Simulation summary

| Crystal | Space group | Case | expt. | Theory | Magnetic moment [μ_B/atom] |
|---|---|---|---|---|---|
| tetragonal ZnSnS | I4_1md | - | - | r²SCAN+rVV10 | 0.00 |
| orthorhombic Cr5CoRh6 | Immm | - | - | r²SCAN | 0.00 |
| MnNi4Zn | C2/m | - | - | r²SCAN | 0.91 |
| trigonal La3NiAl2O9 | P321 | - | - | r²SCAN+U | 0.07 |
| CsOsBr6 | R-3m | - | - | DFT-LDA | 0.38 |
| Mg3SiO | P4/mbm | - | - | HSE | 0.00 |
| orthorhombic Fe3Pd3Ni2 | Pmmm | - | - | TPSS | 1.40 |
| L12 Fe3Pt | Pm-3m | - | saturation moment per atom = 2.24 μB (Cu3Au type, 0 K, ordered state) | BEEF-vdW | 2.14 |
| tetragonal VIn2F4 | I4/mmm | - | - | r²SCAN | 0.29 |
| rhombohedral CsMn4S8 | R-3m | - | - | r²SCAN+rVV10 | 0.40 |
| La2Ni17 | R-3m | on the lattice of La2Fe17 | - | r²SCAN | 0.45 |
| monoclinic Ag2Cu3O4 | C2/m | - | - | r²SCAN+U | 0.00 |
| orthorhombic LaWB4 | Cmmm | - | - | r²SCAN+rVV10 | 0.00 |
| orthorhombic WPt2 | Immm | - | - | r²SCAN | 0.00 |
| Ca5La | P-62m | - | - | r²SCAN | 0.00 |
| orthorhombic Cs2Ag2PaTe4 | C222 | - | - | r²SCAN+rVV10 | 0.00 |
| Hg-1212 (Ba2CaCu2HgO6) | - | - | - | r²SCAN+U | 0.00 |
| MoTeS4 | P2/m | +2% biaxial strain in the (100) plane | - | r²SCAN+rVV10 | 0.33 |
| MgFeCo2 | Fm-3m | - | - | r²SCAN | 1.34 |
| Ba3Ca4 | I4/mmm | - | - | r²SCAN | 0.03 |
| hexagonal Ca3CrSe5 | P6_3/mcm | - | - | r²SCAN | 0.00 |
| BiMnO3 | C2/c | - | saturation moment per atom = 0.72 μB (monoclinic perovskite) | PBE+U | 0.80 |
| tetragonal Mg2VCo5B2 | P4/mbm | - | - | r²SCAN | 0.01 |
| monoclinic TlPt(SO4)2 | C2/m | - | - | r²SCAN | 0.00 |